[r2SCAN] SrCaAg (I4mm): L* (CIELAB colour) = 87, CIE 1976 a* coordinate = 0.00, color parameter b* = 19, C*_ab = 19
[r2SCAN] intermetallic Ti2Ni9Al (P4/mmm): L* (CIELAB colour) = 84, CIE 1976 a* coordinate = 1, color parameter b* = 0.00, C*_ab = 2
[r2SCAN] Hf4AlGeN2 (P-6m2): L* (CIELAB colour) = 76, CIE 1976 a* coordinate = 3, color parameter b* = -3, C*_ab = 4
[r2SCAN] barium palladium copper phosphide BaPdCuP2 (I-4m2): L* (CIELAB colour) = 70, CIE 1976 a* coordinate = 0.00, color parameter b* = -2, C*_ab = 2
[r2SCAN] intermetallic Nb3V8In (P3m1): L* (CIELAB colour) = 81, CIE 1976 a* coordinate = 1, color parameter b* = 0.00, C*_ab = 1
[r2SCAN] Ca2Rh3PdAs4 (P-4m2): L* (CIELAB colour) = 74, CIE 1976 a* coordinate = 0.00, color parameter b* = 9, C*_ab = 9
[r2SCAN] intermetallic YbPb (P4/mmm): L* (CIELAB colour) = 80, CIE 1976 a* coordinate = 5, color parameter b* = 6, C*_ab = 8
[r2SCAN] NiPdAu (P4/nmm): L* (CIELAB colour) = 84, CIE 1976 a* coordinate = -1, color parameter b* = 3, C*_ab = 3
[r2SCAN] intermetallic Pd3AgZn4 (Pmmm): L* (CIELAB colour) = 84, CIE 1976 a* coordinate = 4, color parameter b* = 14, C*_ab = 15
[r2SCAN] ScTa2Ir9 (P4/mmm): L* (CIELAB colour) = 78, CIE 1976 a* coordinate = -1, color parameter b* = -5, C*_ab = 5
[r2SCAN] palladium hafnium antimonide Pd2HfSb (P4/mmm): L* (CIELAB colour) = 79, CIE 1976 a* coordinate = 1, color parameter b* = 7, C*_ab = 8
[r2SCAN] Ti3Ni3GeSi2 (P-62m): L* (CIELAB colour) = 76, CIE 1976 a* coordinate = -1, color parameter b* = 3, C*_ab = 3
[r2SCAN] intermetallic Mg3ZrPt4 (Pmma): L* (CIELAB colour) = 81, CIE 1976 a* coordinate = -1, color parameter b* = 2, C*_ab = 2
[r2SCAN] intermetallic TiMnIrZn (F-43m): L* (CIELAB colour) = 73, CIE 1976 a* coordinate = 4, color parameter b* = -4, C*_ab = 6
[r2SCAN+rVV10] calcium actinium indium nitride CaAc2InN (P4/mmm): L* (CIELAB colour) = 73, CIE 1976 a* coordinate = 0.00, color parameter b* = 1, C*_ab = 1
[r2SCAN] Y6C2AsS3 (C2/m): L* (CIELAB colour) = 61, CIE 1976 a* coordinate = -1, color parameter b* = 2, C*_ab = 2
[r2SCAN] ScRh6SiAs3 (P-6m2): L* (CIELAB colour) = 76, CIE 1976 a* coordinate = 2, color parameter b* = 0.00, C*_ab = 2